Formula; Symmetry; Theory; Result
cubic LiMg6GaTe8; F-43m; r2SCAN+rVV10; "conventional cell volume 2074 Å³; number of formula units Z 4"
3C-Ag; -; rev-vdW-DF2; conventional cell volume (4 atoms) 68.74 Å³
skutterudite RhAs3; -; DFT (r2SCAN); "conventional cell volume (32 atoms) 614.1 Å³; volume per atom 19.19 Å³"
HfSnO4; R-3m; DFT (r2SCAN); "conventional cell volume (hexagonal axes) 194.1 Å³; number of formula units Z 3"